{"formula": "Pd₂Mg₃La", "sg": "P6/mmm", "xc": "r2SCAN", "net magnetic moment μ [μB per atom]": 0.08}
{"formula": "Pt₉RuMg₂", "sg": "P4/mmm", "xc": "r2SCAN", "net magnetic moment μ [μB per atom]": 0.00}